Formula  Space group  System  Method  Remark  Result
Ni2Sr2As2N  No. 12  -  HSEsol  -  N(E) within ~0.2 eV of EF 0.411 states/eV per atom
PtPdTi6  No. 200  -  r2SCAN  -  N(E) within ~0.2 eV of EF 1.213 states/eV per atom
Sn3CSi  No. 160  -  HSE06  -  N(E) within ~0.2 eV of EF 0.171 states/eV per atom
Ni2Mo3Ru3  No. 99  lattice fixed to that of W3Mo3Ni2  WC  -  N(E) within ~0.2 eV of EF 0.787 states/eV per atom
Ga2Ni3Sc (10-10)  No. 194  film thickness 10.5 Å  r2SCAN  -  N(E) within ~0.2 eV of EF 0.605 states/eV per atom
VTiN2  No. 166  -  LDA  -  N(E) within ~0.2 eV of EF 0.550 states/eV per atom; mean magnitude of the group velocity on the Fermi surface 4.672 10⁵ m/s
Ni2Pt5Co2Pd  No. 10  -  HSE06  -  N(E) within ~0.2 eV of EF 0.283 states/eV per atom; spin polarization P close to the Fermi level -6.07 %; maximum site-projected spin moment 2.469 μ_B
TaReS3Se  P3m1  -  revTPSS  -  N(E) within ~0.2 eV of EF 0.673 states/eV per atom
silver  No. 166  -  r²SCAN+SOC  -  N(E) within ~0.2 eV of EF 0.264 states/eV per atom; mean magnitude of the group velocity on the Fermi surface 14.10 10⁵ m/s
ZnRh3  No. 47  -  vdW-DF-cx  -  N(E) within ~0.2 eV of EF 1.113 states/eV per atom; mean magnitude of the group velocity on the Fermi surface 2.848 10⁵ m/s
CuNbTi  No. 129  -  PBEsol  -  N(E) within ~0.2 eV of EF 0.873 states/eV per atom; free-carrier plasma energy averaged over all directions 5.146 eV; in-plane Drude plasma frequency 5.735 eV; intraband plasma frequency ωp (E ∥ c) 3.698 eV; orientation-averaged ρλ product 7.964 10⁻¹⁶ Ω m²; ρ0λ within the basal plane 6.373 10⁻¹⁶ Ω m²
PdMnFe2  No. 225  -  HSE06  doubtful: the cells may be in different spin or electronic states, so their differences needn't come from the stated change  N(E) within ~0.2 eV of EF 0.348 states/eV per atom; spin polarization P close to the Fermi level -28.57 %; elastic tensor component C11 -5.71 GPa; elastic tensor component C12 216.9 GPa; elastic tensor component C44 -158.0 GPa; maximum site-projected spin moment 4.264 μ_B